Simulation summary

r2SCAN meta-GGA run on Rb6ZnTl6Sn6 (R-3, rhombohedral) finished: K_0 = 16 GPa
r2SCAN meta-GGA run on MgZn2Se3 (Imm2, orthorhombic) finished: K_0 = 59 GPa